Computed values

Compound, Space group, System, Functional, Remark, Result, experiment
Nb2PdS6, C2/m, dilute Mn solute, r2SCAN+rVV10, it replaces Pd, E_sol at the solubility limit 0.56 eV; solute misfit volume -0.5 Å³ per solute atom; impurity moment μ_imp 3.4 μB, -
triclinic AgMoF6 (silver molybdenum fluoride), No. 2, -, r2SCAN+U, -, Nv at 300 K 9.2e+19 cm⁻³; VB1–VB2 splitting in the spin channel of the VBM 0.60 eV; ΔE to VB top of opposite spin 0.49 eV, -
CeEr3S6, P21/m, -, HSE06, 4f levels left out, theoretical smallest direct gap 1.76 eV, -
wolframite InTaO4, -, oxygen self-interstitial (O_i), r2SCAN with HSE06 band edges, -, emission bandwidth at 300 K for electron capture by a center of charge -1 0.85 eV, -
orthorhombic Ca-Cu-Sn compound Ca2Cu2Sn, No. 71, -, r2SCAN, -, B0 57 GPa, -
orthorhombic Rh-Al compound Rh5Al3, No. 65, (010)-plane biaxial strain: +2%, BLYP, -, "near-Fermi-level density of states (DOS, window half-width ≈ 0.2 eV) 0.651 states/eV per atom", -
monoclinic ordered TaNbVAs0.5P2.5, No. 8, -, vdW-DF3-opt2, doubtful: it includes the strain energy of another functional's geometry, "E_mix (ref. Ta2Nb4AsP5 and Ta2V4AsP5, both Cm) 13.22 meV atom⁻¹", -
monoclinic Hg2P3Cl, No. 15, -, r2SCAN, -, elastic constant C46 -11.5 GPa, -
Sc3TiPt2, P4/mmm, -, r2SCAN, -, "near-Fermi-level density of states (DOS, window half-width ≈ 0.4 eV) 0.874 states/eV per atom", -
orthorhombic LiInSbS4, No. 74, -, r2SCAN, -, DOS at the Fermi level (SOC included) 0.38 per eV per atom, -
tetragonal La2RhCu3Sb4 (lanthanum rhodium copper antimonide), No. 115, -, r2SCAN, -, interband part of Im ε(ω) at a photon energy of 3 eV 12; interband part of Im ε(ω) at a photon energy of 5 eV 8.0, -
glassy Hf0.54Al0.46O0.812N0.638, -, -, r2SCAN+rVV10, a learned potential made the glass; this method failed its lab check; its conductivities tend to be low, thermal conductivity at 600 K from Allen-Feldman theory 0.988 W/(m·K), -
orthorhombic V12RhGe3 (vanadium rhodium germanide), No. 47, -, r2SCAN, -, width of the hyperbolic region 0.00 eV; mean imaginary part of the interband dielectric function from 800 to 2500 nm 62, -
monoclinic Na3Cr2VO6 (sodium chromium vanadium oxide), No. 12, -, r2SCAN+U, -, hole effective mass at 8° from the a axis 2.0 mₑ; effective hole mass parallel to b 6.5 mₑ; hole mass 8° off the ab-plane normal 9.0 mₑ, -
cubic Mg2Ge, -, -, vdW-DF2, -, B0 44 GPa, bulk modulus = 54.6 GPa (Voigt average from measured stiffnesses)
rhombohedral Y-Al-Ir compound Y2AlIr3, No. 166, -, r2SCAN, -, crystal density 12.11 g/cm3; ⟨dNN⟩ 2.686 angstrom; cell parameter a 5.577 angstrom; length of lattice vector c 11.94 angstrom; average distance d_avg from Ir to the 12 nearest atoms 2.904 angstrom, -